Computed values

Formula & Space group & System & Method & Result \\
\hline
Cs3K2AuSb2 & R-3m & - & r2SCAN+SOC & valence-band spin-splitting energy 0.00 meV; linear spin-splitting coefficient for holes 0.00 eV Å; SOC-induced conduction-band spin splitting 0.00 meV; SOC-induced spin-splitting parameter α (conduction band) 0.00 eV Å \\
AuAsTe & Pca2$_{1}$, no. 29 & - & r2SCAN+rVV10 and r2SCAN & elastic stiffness constant C$_{44}$ 39.3 GPa; elastic stiffness constant C$_{55}$ 11.9 GPa; elastic stiffness constant C$_{66}$ 6.1 GPa \\
Nb3Mo & Immm & - & r²SCAN & density of states within about 0.2 eV of the Fermi energy 0.944 states/eV per atom; average band velocity magnitude at E$_{F}$ 4.813 10⁵ m/s \\
Rb$_{4}$TlAc$_{3}$O$_{8}$ & R$\bar{3}$m, no. 166 & - & r²SCAN & mean atomic volume 20.3 Å³/atom \\
HfGeSe & P4/nmm, no. 129 & - & HSE06+SOC & thermoelectric power of the undoped crystal parallel to the a axis at 300 K 18 uV/K; thermoelectric power of the undoped crystal parallel to the a axis at 600 K 24 uV/K; thermoelectric power of the undoped crystal parallel to the a axis at 900 K 27 uV/K; c-axis Seebeck coefficient α$_{c}$ (undoped, T = 900 K) -46 uV/K \\
NpBr$_{3}$·6H$_{2}$O & P2/c, no. 13 & - & r2SCAN+rVV10 & mean atomic volume 12.4 Å³/atom \\
Ni$_{2}$Ta$_{9}$S$_{6}$ & P$\bar{6}$2m, no. 189 & dilute oxygen incorporated on the sulfur sublattice & r²SCAN & dissolution energy at saturation 0.77 eV; change in volume on solute incorporation -6.3 Å³ per solute atom \\
Al$_{5}$P$_{4}$As & I$\bar{4}$m2, no. 119 & - & PET-OMAD-S+D3(BJ) (machine-learned potential) & lowest ω$_{opt}$(Γ) (< 0 if imaginary) 78.36 cm^-1; average lattice thermal conductivity at 300 K 39.74 W/(m K); lattice thermal conductivity perpendicular to the c axis at 300 K 46.76 W/(m K); orientation-averaged phonon thermal conductivity at 300 K for isotopically pure material 39.74 W/(m K) \\
Hf$_{4}$AgZn & P4/mmm, no. 123 & partner: MgO(001), face: (1 0 0) & r²SCAN & r²SCAN work of adhesion W$_{ad}$ with MgO(001) 0.95 J/m2 \\
InNbO4 & P2/c & - & G0W0+BSE & E$_{b}$ (lowest direct exciton) 0.550 eV; lowest bright exciton energy 4.875 eV; strong optical absorption onset E$_{onset}$ at 10 μm⁻¹ 4.802 eV; reflectivity at 589 nm 15.14 %; refractive index at a wavelength of 589 nm 2.274 \\
NbIrZn & Cmcm, no. 63 & - & BEEF-vdW & density of states within about 0.2 eV of the Fermi energy 0.500 states/eV per atom \\
SiGe (Ge content 21.875%)/SiGe (Ge content 3.125%) heterojunction on Si(001) & - & - & HSE06+SOC & ΔE$_{c}$ (Si$_{0.96875}$Ge$_{0.03125}$ relative to Si$_{0.78125}$Ge$_{0.21875}$) -0.056 eV; ΔE$_{v}$ (Si$_{0.78125}$Ge$_{0.21875}$ relative to Si$_{0.96875}$Ge$_{0.03125}$) 0.197 eV; calculated bandgap of Si$_{0.78125}$Ge$_{0.21875}$ 0.956 eV; calculated bandgap of Si$_{0.96875}$Ge$_{0.03125}$ 1.097 eV \\
Ba$_{2}$ZnTeO$_{6}$ & Fm$\bar{3}$m, no. 225 & - & r²SCAN & static relative permittivity 18.3 \\
ZnMoO4 & P-1 & (01-1) surface, ending in O over 2 O, from the bulk band edges & r²SCAN & surface electron affinity (EA) 3.65 eV \\
wulfenite (PbMoO4) & I41/a & - & r²SCAN & Pb phonon band center 67 cm^-1; Mo phonon band center 281 cm^-1; O phonon band center 405 cm^-1 \\
Li$_{3}$BP$_{2}$O$_{8}$(10$\bar{1}$) surface & P$\bar{1}$, no. 2 & - & r²SCAN & specific surface energy 0.41 J/m2 \\